Computed values

| crystal | symmetry | case | method | remark | result |
|---|---|---|---|---|---|
| AcBeGaO4 | I-4 | - | r2SCAN | - | effective mass of electrons 0.41 m_0 |
| As4Te5 | #11 | - | r²SCAN+D3(BJ) | without LO-TO splitting | highest Γ-point phonon frequency 229 1/cm |
| Sc4AuC2P | #187 | - | r2SCAN | - | g(E_F) 0.20 per eV per atom |
| Mg6Pd | #63 | - | r2SCAN | - | elastic constant C11 93.6 GPa; elastic constant C12 28.4 GPa; elastic constant C13 33.2 GPa; elastic constant C22 81.8 GPa; elastic constant C23 40.8 GPa; elastic constant C33 78.4 GPa |
| (1 1 2) scandium monocarbide surface | #62 | - | r2SCAN | - | surface energy γ 1.74 J m-2 |
| LaRh2O6 | P-31m | at 300 K | r2SCAN | - | κ_L,a 6.6 W/m-K; κ_L along b 6.6 W/m-K; c-axis phonon thermal conductivity k_ph 4.4 W/m-K |
| (1 1 -1) gadolinium metaborate surface | #15 | outermost layer B (out of BO), subsurface half a plane of O, B, O (out of BO) and O, from the bulk band edges | r2SCAN | - | surface EA 2.76 eV |
| Ba3MgAg3 | #12 | - | r2SCAN | - | per-atom electron population of the occupied Ba(5p) states 6.0; centroid of the occupied Ba 5p PDOS (E_F = 0) -14.44 eV; per-atom electron population of the occupied Ag(4d) states 9.9; centroid of the occupied Ag 4d PDOS (E_F = 0) -5.00 eV |
| Hf10Ga3Sb3 | #189 | - | r2SCAN | - | g(E_F) 0.44 per eV per atom |
| SrPd3O4 | #223 | - | r2SCAN | - | E_f -1.31 eV atom⁻¹ |
| SrMgCdBr6 | #163 | - | r²SCAN+rVV10 | - | closest Mg–Br contact distance 2.67 angstrom; closest Cd–Br contact distance 2.77 angstrom; closest Sr–Br contact distance 3.05 angstrom |
| MoSiP3O11 | #167 | - | r²SCAN+U shifted to the HSE06 gap | - | absorption threshold for vertical transitions at α = 1 μm⁻¹ 4.50 eV; calculated blueshift of the absorption onset from the bandgap 0.13 eV; absorption threshold for vertical transitions at α = 10 μm⁻¹ 6.36 eV; direct contribution to the absorption coefficient at 589 nm 0.00 per μm; ideal solar cell efficiency η (thickness L = 0.5 μm, direct absorption) 0.0 % |